Calculated properties

Hf4TaW3Si4 (I-42m) was studied in HISS, where its volume of the conventional unit cell (24 atoms) equals 405.4 Å³ and its volume per atom equals 16.89 Å³. Within r2SCAN meta-GGA, CaY2Al6 (I41/amd) is found to have a volume of the conventional unit cell (Z = 4) of 736.2 Å³.